Within r2SCAN meta-GGA, Ti<sub>3</sub>WC<sub>4</sub> (I4/mmm) is found to have a shear modulus of 226 GPa and a Young's modulus of 542 GPa.
Within r2SCAN+rVV10, ordered W<sub>0.5</sub>Mo<sub>0.5</sub>SeS (P-6m2) is found to have a shear modulus of 39 GPa and a Young's modulus of 95 GPa.
La<sub>2</sub>Rh<sub>3</sub>Al<sub>5</sub> (Ibam) was studied in r2SCAN meta-GGA, where its shear modulus equals 38.5 GPa, its Young's modulus equals 103 GPa, its Poisson ratio equals 0.34, its density equals 6.26 g/cm³, its hydrostatic bulk modulus equals 108 GPa and its universal anisotropy index equals 0.52.
Within r2SCAN+U, AgBiCo<sub>2</sub>F<sub>8</sub> (Cmmm) is found to have a shear modulus of 15.3 GPa, a Young's modulus of 43.1 GPa, a Poisson ratio of 0.41, a density of 5.57 g/cm³, a hydrostatic bulk modulus of 79.1 GPa and a universal anisotropy index of 31.
Within r2SCAN meta-GGA, Fe2GeSi (P4/mmm) is found to have a shear modulus of 85.1 GPa, a Young's modulus of 228 GPa, a Poisson ratio of 0.34, a density of 8.08 g/cm³, a hydrostatic bulk modulus of 236 GPa and a universal anisotropy index of 1.2.
Within r2SCAN+rVV10, Ba<sub>2</sub>(C<sub>2</sub>HO<sub>4</sub>)<sub>2</sub>(C<sub>2</sub>O<sub>4</sub>)·2H<sub>2</sub>O (P2<sub>1</sub>/c) is found to have a shear modulus of 9.1 GPa, a Young's modulus of 25.0 GPa, a Poisson ratio of 0.37, a density of 2.90 g/cm³, a hydrostatic bulk modulus of 31.5 GPa and a universal anisotropy index of 11.
Within r2SCAN+rVV10, Cu<sub>3</sub>InTe<sub>4</sub> (P-4m2) is found to have a shear modulus of 14 GPa and a Young's modulus of 40 GPa.
Within r2SCAN+rVV10, C<sub>9</sub>H<sub>16</sub>Cl<sub>2</sub>NO<sub>8</sub>Pr (P-1) is found to have a shear modulus of 9.0 GPa, a Young's modulus of 23.8 GPa, a Poisson ratio of 0.32, a density of 2.14 g/cm³, a hydrostatic bulk modulus of 22.0 GPa and a universal anisotropy index of 0.65.
LaMg<sub>4</sub>Ir (Pmma) was studied in r2SCAN meta-GGA, where its shear modulus equals 25.9 GPa, its Young's modulus equals 66.5 GPa, its Poisson ratio equals 0.28, its density equals 5.08 g/cm³, its hydrostatic bulk modulus equals 50.7 GPa and its universal anisotropy index equals 1.8.
Within r2SCAN+rVV10, Ba<sub>2</sub>RuIrGe<sub>2</sub> (P-4m2) is found to have a shear modulus of 23.7 GPa, a Young's modulus of 57.6 GPa, a Poisson ratio of 0.22, a density of 7.69 g/cm³, a hydrostatic bulk modulus of 18.4 GPa and a universal anisotropy index of 6.8.
skutterudite CoSb<sub>3</sub> was studied in r2SCAN meta-GGA, where its shear modulus equals 65.9 GPa, its Young's modulus equals 160 GPa, its Poisson ratio equals 0.21, its density equals 7.59 g/cm³, its hydrostatic bulk modulus equals 92.1 GPa and its universal anisotropy index equals 0.15. In experiments on it, the shear modulus is 61 GPa (skutterudite, 298 K, 99% dense), the Young's modulus is 136 GPa (skutterudite, 298 K, 99% dense), the Poisson's ratio is 0.2 (skutterudite, 298 K, 99% dense), the density is 7.64 g/cm³ (skutterudite, 298 K, X-ray density) and the bulk modulus is 84 GPa (skutterudite).
Ba<sub>2</sub>Sr<sub>3</sub>Mg<sub>3</sub> (Immm) was studied in r2SCAN meta-GGA, where its shear modulus equals 10.3 GPa, its Young's modulus equals 25.0 GPa, its Poisson ratio equals 0.21, its density equals 2.93 g/cm³, its hydrostatic bulk modulus equals 14.5 GPa and its universal anisotropy index equals 0.75.